Calculated properties

crystal	symmetry	theory	result
AgNbS2	R3m	DFT-r2SCAN	ΔH_f -0.90 eV per atom
CaMn2N2	P-3m1	r2SCAN+rVV10	net magnetization 0.00 Bohr magnetons per atom